Simulation summary

Mn4FeAl5 (P4/mmm)
functional: PBEsol
volume of the conventional unit cell (Z = 1): 124.0 Å³
volume per atom: 12.40 Å³

TiNiAs (P63/mmc)
functional: r2SCAN
remark: doubtful: it relaxed to a cell whose proportions differ from the given one's by over 8%
volume of the conventional unit cell (Z = 2): 85.91 Å³
volume per atom: 14.32 Å³

Mg2PtPd3 (Cmmm)
functional: HSE12s
volume of the conventional unit cell (12 atoms): 185.3 Å³
volume per atom: 15.45 Å³

Ag3In2V3O12 (Ia-3d)
functional: r2SCAN+U
volume of the conventional unit cell: 2086 Å³
number of atoms in the cell: 160
volume per atom: 13.04 Å³

PmTaBr8 (P-1)
functional: r2SCAN+rVV10
volume of the conventional unit cell: 1292 Å³
number of formula units Z: 4

Ag3Ga8Al2 (C2/m)
functional: r2SCAN
volume of the conventional unit cell (26 atoms): 474.0 Å³

RbLaV2O7 (P4/mmm)
functional: PBE+U
volume of the conventional unit cell: 152.6 Å³
number of formula units Z: 1

MgCd3Se4 (R3m)
functional: PBEsol
volume of the conventional unit cell (hexagonal axes): 665.0 Å³
number of formula units Z: 3

Nb3Al2 (P4/mbm)
functional: r2SCAN
volume of the conventional unit cell (10 atoms): 171.1 Å³

AgMgBe2AlTe5 (P1)
functional: r2SCAN+rVV10
volume of the conventional unit cell: 273.8 Å³
number of formula units Z: 1

ZnAlON (Pmc21)
functional: r2SCAN
volume of the conventional unit cell (Z = 2): 88.16 Å³
volume per atom: 11.02 Å³

SnPb2ZnSeTe3 (Pm)
functional: r2SCAN
volume of the conventional unit cell: 259.1 Å³
number of formula units Z: 1